First-principles data

Ru₂Ni₂GeSi in P4mm; PBEsol; unit-cell volume 74.54 Å³; number of formula units Z 1
anti-La2O3-type Mg₃Sb₂; optB88-vdW; unit-cell volume (Z = 1) 132.1 Å³
BaSrScHfO₆ in F4̄3m; SevenNet-0 (machine-learned potential); unit-cell volume (40 atoms) 583.0 Å³
B-Ta2O5 in C2/c; CHGNet 0.3.0 (machine-learned potential); unit-cell volume 349.5 Å³; number of atoms in the cell 28
PbCd₃Se₃S in Cm; PBEsol; unit-cell volume 444.6 Å³; number of formula units Z 2; volume per atom 27.79 Å³
WMoN₂ in P3m1; PBE; unit-cell volume 81.68 Å³; number of formula units Z 2
VMo₂RuCN in Imm2; r2SCAN; unit-cell volume (12 atoms) 139.3 Å³
Tl₃DyAc₂Te₆ in C2/m; r2SCAN+rVV10; unit-cell volume 906.2 Å³; number of formula units Z 2
LiMn₂GaO₄ in I4̄2m; HISS (remark: not the ground state); unit-cell volume (16 atoms) 195.0 Å³; volume per atom 12.19 Å³
Cu₄Al in I4/m; r2SCAN; unit-cell volume 119.3 Å³; number of atoms in the cell 10
ScTiRuFe in F-43m; MACE-MPA-0 (machine-learned potential); unit-cell volume 240.4 Å³; number of formula units Z 4
K2NiF4-type Ba₂SnO₄; PBEsol; unit-cell volume 227.0 Å³; number of formula units Z 2; volume per atom 16.22 Å³
K₂CrI₄F in P4/mmm; r2SCAN+U; unit-cell volume 282.6 Å³; number of atoms in the cell 8; volume per atom 35.33 Å³
Al₂PBi in R3̄m; LDA; unit-cell volume (hexagonal axes) 240.3 Å³; number of formula units Z 3
Zn₃As₂O₈ in C2/c; PBE; unit-cell volume 775.9 Å³; number of formula units Z 4; volume per atom 14.92 Å³
Si₄GeC₃ in P4̄3m; PET-OMat-S (machine-learned potential); unit-cell volume 102.9 Å³; number of atoms in the cell 8
YPt2Ge2 in I4/mmm; PBEsol; unit-cell volume (10 atoms) 181.1 Å³
La2AuGa10 in I4/mmm; r2SCAN; unit-cell volume (Z = 2) 520.0 Å³; volume per atom 20.00 Å³
CuCd₂O₃ in Immm; r2SCAN+U; unit-cell volume 144.5 Å³; number of atoms in the cell 12; volume per atom 12.04 Å³
Ba₄RhO in P2/m; r2SCAN+rVV10; unit-cell volume 227.3 Å³; number of formula units Z 1
Ba₄ClF₇ in Pm; PET-MAD-S 1.6 (machine-learned potential); unit-cell volume 246.7 Å³; number of atoms in the cell 12
NaBiZr2O6 in R3; r2SCAN; unit-cell volume (hexagonal axes) 409.8 Å³; number of formula units Z 3
Ce₂BiN in P4/nmm; r2SCAN; unit-cell volume (Z = 2) 210.6 Å³; volume per atom 26.32 Å³
TiS₂ in Pa3̄; PBE; unit-cell volume (Z = 4) 217.0 Å³
UCo4Sn in F-43m; HISS; unit-cell volume 317.5 Å³; number of formula units Z 4
LiNa₂AgO₂ in I4/mmm; r2SCAN; unit-cell volume 174.3 Å³; number of formula units Z 2
TiMoN in P4/nmm; PET-MAD-S 1.6 (machine-learned potential); unit-cell volume (6 atoms) 70.44 Å³
Rb₃GaSe₃ in C2/m; r2SCAN+rVV10; unit-cell volume (28 atoms) 970.2 Å³
InGa₆P₅As₂ in R3m; GFN1-xTB (tight binding); unit-cell volume (hexagonal axes, Z = 3) 971.8 Å³
Ge₄SeS₃ in Pm3̄m; PET-OMat-S (machine-learned potential); unit-cell volume 166.9 Å³; number of formula units Z 1
CaV₃O₈ in P2₁/m; r2SCAN+U; unit-cell volume 301.4 Å³; number of atoms in the cell 24
rutile GeO₂; LDA; unit-cell volume 54.96 Å³; number of atoms in the cell 6